DFT results

When In2Al3AsBi4 in R3m is calculated with PET-MAD-S 1.6 (machine-learned potential), the unit-cell volume (hexagonal axes) is 978.5 Å³ and the number of atoms in the cell is 30.

When InAu3 in Pmmn is calculated with PBEsol, the cell volume (Z = 2) is 143.2 Å³.

We ran r2SCAN on IrCo2Hf6 in Immm and found that its unit cell volume is 659.5 Å³, its number of atoms in the cell is 36 and its volume per atom is 18.32 Å³.

We ran MACE-MPA-0 (machine-learned potential) on Al4Cu3Ir in Cmmm and found that its cell volume V is 212.3 Å³ and its number of atoms in the cell is 16.

We ran SevenNet-0 (machine-learned potential) on RuHfPb2O6 in I4mm and found that its cell volume V (20 atoms) is 272.4 Å³.

We ran r2SCANh on huntite-type YAB and found that its volume of the conventional unit cell (hexagonal axes) is 535.8 Å³ and its number of atoms in the cell is 60.

We ran PET-OMAD-S (machine-learned potential) on Sc3YS4 in Pm-3m and found that its unit cell volume is 143.9 Å³ and its number of atoms in the cell is 8.

When VCsTe3 in C222_1 is calculated with MACE-MPA-0 (machine-learned potential) (remark: doubtful: it relaxed to a cell whose proportions differ from the given one's by over 8%), the volume of the unit cell (20 atoms) is 730.3 Å³ and the volume per atom is 36.51 Å³.

We ran PBEsol on Sn2CsBr5 in I4/mcm and found that its volume of the conventional unit cell (Z = 4) is 1059 Å³.

When AlPd2HfSr in I-4m2 is calculated with LDA, the unit cell volume is 205.1 Å³ and the number of formula units Z is 2.

We ran PBE on tungsten trisulfide in Pm-3m and found that its volume of the conventional unit cell (4 atoms) is 102.9 Å³.

We ran PET-OMat-S (machine-learned potential) on CaCuAl4Ge2 in R-3m and found that its unit cell volume (hexagonal axes, Z = 3) is 470.9 Å³.